First-principles data

## (0001)-oriented As2Se3 surface (space group P-3m1), Se termination above As
r2SCAN+rVV10 results
E_cleav: 20.6 meV Å⁻²
isotropic part of the surface stress tensor (positive for tension): 0.1 N/m

## Al3Ba3In2 (space group P63/mmc)
DFT-r2SCAN results
imaginary dielectric function ε2 (interband only) at 3 eV: 14
imaginary dielectric function ε2 (interband only) at 5 eV: 4.2

## CrO15P5 (space group Pc)
r2SCAN+U+rVV10 shifted to the HSE06 gap results
refractive index at 589 nm for light polarized along b: 1.41
refractive index n for 589 nm light polarised at 13° to the c axis: 1.57
refractive index at 589 nm in a direction 32° from the a axis: 1.77

## AcClO (space group P4/nmm)
r2SCAN shifted to the HSE06 gap results
refractive index in the long-wavelength limit: 1.92
clamped-ion dielectric permittivity ε(∞): 3.69
refractive index at a wavelength of 589 nm: 1.95
birefringence Δn at long wavelengths: 0.015
birefringence Δn at 589 nm: 0.016
reciprocal dispersive power: 49

## ZrAl (space group P4/mmm)
DFT-r2SCAN results
ε1 at 633 nm: 1.4
imaginary part of the dielectric function at 633 nm: 17

## BH3O3 (space group P32)
r2SCAN+rVV10 results
ΔHf: -1.63 eV per atom
lab value: BH3O3 (P-1): formation enthalpy -1094 kJ/mol, or -1.62 eV/atom

## CoNi2 (space group Pnma)
DFT-r2SCAN results
remark: metallic, and in good metals electrons carry most of the heat
Pugh's ratio B/G: 2.09
longitudinal sound velocity: 6.28 km/s
vt: 3.40 km/s
Debye-averaged speed of sound: 3.79 km/s
Debye temperature θD: 514 K
minimum lattice thermal conductivity: 1.5 W/mK

## Cs2Mg(SCN)4·2H2O (space group C2/c)
r2SCAN+rVV10 results
remark: without LO-TO splitting
highest Γ-point phonon frequency: 3738 cm-1

## MnGeS3 (space group P21/c)
r2SCAN+rVV10 results
rms displacement of Mn along the a axis at 298 K: 0.138 Å
√⟨u_b²⟩ of Mn at 298 K: 0.148 Å
r.m.s. amplitude of thermal vibration of Mn along the c-axis at T = 298 K: 0.106 Å
rms displacement of Ge along the a axis at 298 K: 0.122 Å
√⟨u_b²⟩ of Ge at 298 K: 0.133 Å
r.m.s. amplitude of thermal vibration of Ge along the c-axis at T = 298 K: 0.093 Å

## 1L-MoTeSe/1L-MoxW1−xSe2 (x = 0.75)
r2SCAN+rVV10 results
binding energy per unit area: 17.4 meV Å⁻²
interlayer spacing: 3.52 Å
interfacial dipole: 0.0282 eV

## Li2MgNb4O8 (space group P2/m)
DFT-r2SCAN results
bulk modulus K: 167 GPa

## AlCa2GaO5 (space group Ima2)
DFT-r2SCAN results
shear modulus μ: 77.5 GPa
modulus of elasticity: 198 GPa
Poisson ratio (ν): 0.28
crystallographic density Dx: 4.11 g cm⁻³
hydrostatic bulk modulus: 149 GPa
A^U: 0.54

## In2O3Ti (space group Pnma)
r2SCAN+U shifted to the HSE06 gap results
calculated blueshift of the absorption onset from the bandgap: 0.20 eV
photon energy at which the direct absorption coefficient reaches 10 μm⁻¹: 2.39 eV
direct optical absorption coefficient α at λ = 589 nm: 3.6 per μm
ideal solar conversion efficiency of a 0.5 micron thick PV cell without phonon-assisted absorption: 23.7 %

## Be3N2 (space group Ia-3)
r2SCAN+rVV10 results
bulk modulus K: 228 GPa

## ZrCoH3 (space group Cmcm)
DFT-r2SCAN results
ΔHf: -0.44 eV per atom

## Al11O18Rh (space group Cm), short dopant–dopant distance
DFT-PBEsol results
binding energy Eb of the defect pair (negative for attraction): 0.103 eV

## Ni2B (space group Pnma)
DFT-r2SCAN results
bulk resistivity times mean free path along the axis where the product is largest: 12.9 ×10⁻¹⁶ Ω m²

## Ge2O7Y2 (space group C2/m)
DFT-r2SCAN results
hydrostatic bulk modulus: 127 GPa

## Hf2PtS6 (space group P-3m1), uniaxially strained by -1% along [11-20]
rVV10 results
strain-induced change in total energy: 0.941 meV per atom
σ_uniaxial (tensile > 0): -1.392 GPa

## Ga2SSe2 (space group Imm2)
r2SCAN+rVV10 results
elastic constant C44: 28.9 GPa
elastic constant C55: 30.0 GPa
elastic constant C66: 11.8 GPa

## Si2Sn (space group P6422)
vdW-DF3-opt1 results
remark: doubtful
density of states within about 0.2 eV of the Fermi energy: 0.547 states/eV per atom

## (010)-oriented IrSm3 surface (space group Pnma), Sm termination above SmIr
DFT-r2SCAN results
isotropic part of the surface stress tensor (positive for tension): 0.5 N/m

## PdCoO2 on a c-BN (110) substrate
r2SCAN with HSE06 band edges results
remark: this method failed its lab check
Schottky barrier height for electrons: 4.58 eV
Schottky barrier height for holes: 1.20 eV

## NiPSe3 (space group C2/m)
DFT-r2SCAN results
T_MFA: 247 K
Weiss temperature θW: -166 K
maximum magnon velocity v_max: 47 km/s

## defect chalcopyrite CdGa2Se4 (space group I-4)
r2SCAN's bands fitted to HSE06's (with spin-orbit coupling) results
HSE06+SOC band gap of the bands used: 2.29 eV

## Ag2BaF8Ti (space group P2/m), ε_biax = -1.5% in the (100) plane
DFT-r2SCAN results
remark: without LO-TO splitting
highest Γ-point phonon frequency: 592 cm-1

## MgAu2Zn2Ga2 (space group C2/m)
DFT-r2SCAN results
principal EFG component Vzz at the Mg site: -0.04 ×10²¹ V/m²
Mg quadrupolar coupling constant CQ (absolute value): 0.213 MHz
highest nuclear quadrupole resonance frequency of magnesium: 0.063 MHz
principal EFG component Vzz at the Zn site: -1.74 ×10²¹ V/m²
zinc electric field gradient (EFG) asymmetry parameter: 0.03

## Zr2N (space group P42/mnm)
DFT-HSE06 results
density of states within about 0.2 eV of the Fermi energy: 0.357 states/eV per atom

## Cu2Sn3 (space group P-3m1)
DFT-PBEsol results
density of states within about 0.2 eV of the Fermi energy: 0.397 states/eV per atom
directionally averaged bare plasma frequency: 8.625 eV
intraband plasma frequency ωp (E ∥ ab): 8.064 eV
Drude plasma frequency for light polarized along c: 9.650 eV
product of resistivity and electron mean free path, averaged over directions: 8.120 10⁻¹⁶ Ω m²
ρλ perpendicular to the c-axis: 9.185 10⁻¹⁶ Ω m²

## MgScSn2 (space group P4/mmm)
DFT-r2SCAN results
bare Drude plasma energy: 6.29 eV
lowest unscreened intraband plasma energy over electric-field directions: 5.45 eV
energy of the lowest-lying plasmon: 13.68 eV
negative of the ratio of the real to the imaginary part of the permittivity at 633 nm: 0.56
solar absorptance at zero transmittance: 31 %
daylight transmission at 10 nm thickness: 24 %

## La2Sb5 (space group P21/m)
r2SCAN+rVV10 results
average Bader volume of La: 23.4 Å3
average Bader volume of Sb: 35.5 Å3

## film of cubic ThN (110) on tetragonal CuAlS2 (110)
r2SCAN+rVV10 results
minimum distance across the interface d_min: 1.82 Å
interfacial dipole: -0.92 eV